Calculated properties

Formula & Space group & Case & Functional & Remark & Result & experiment \\
\hline
AgPS & Pnma & -1.2% biaxial strain in the (001) plane & r2SCAN & without LO-TO splitting & highest Γ-point phonon frequency 523 cm⁻¹ & - \\
IrNi & No. 123 & - & r2SCAN & - & L* value 90; a* value 1; colour coordinate b* 3; CIELAB chroma C* 3 & - \\
Li$_{8}$N$_{2}$Te & No. 109 & Eu dopant on a Li site (Eu$_{Li}$), site multiplicity 8, Wyckoff letter b, coordinates 0, 0.15, 0.18 & r2SCAN with HSE06 band edges & - & zero-phonon line for electron capture in charge state +2 2.45 eV; relaxation energy for electron capture in charge state +2 0.42 eV; average phonon energy ⟨ħω⟩ for electron trapping at a defect of charge +2 63 meV; lower limit on the Huang–Rhys factor for electron capture by a center of charge +2 6.8; classical barrier for nonradiative electron capture in the +2 charge state 2.43 eV; photoluminescence peak energy for radiative recombination of a conduction-band electron with the defect in charge state +2 2.03 eV & - \\
V$_{2}$YLaO$_{8}$ & No. 82 & (100) in-plane biaxial strain of -3%, no out-of-plane cell relaxation & mBJ & - & calculated minimum direct band gap 3.633 eV & - \\
In$_{0.41}$Sn$_{0.23}$Ga$_{0.19}$W$_{0.17}$O$_{1.87}$ glass & - & - & r2SCAN+rVV10 & a learned potential made the glass & amorphous limit of thermal conductivity (Cahill–Pohl) at 300 K 0.87 W/m-K; high-temperature minimum thermal conductivity (Cahill model) 0.96 W/m-K; longitudinal acoustic velocity 4.69 km s⁻¹; transverse speed of sound 2.42 km s⁻¹ & - \\
strontium stannate & No. 74 & uniaxially strained by +3.6% along [010] & mTASK & - & calculated band gap 3.13 eV & SrSnO3 (Pnma): optical gap = 3.88 eV (298 K, direct allowed transition, undoped, UV-visible absorption) \\
Sc4AsTeSeS & P2/m & on the lattice of Sc4SbTeSeS & HSE06 & - & calculated band gap 0.00 eV & - \\
TlMgRuF6 & Cm & - & HSE06 & - & calculated band gap 2.67 eV & - \\